Computed values

At the HSE level, CrB-type scandium monosilicide shows a cell volume V (Z = 4) of 143.7 Å³ and a volume per atom of 17.97 Å³.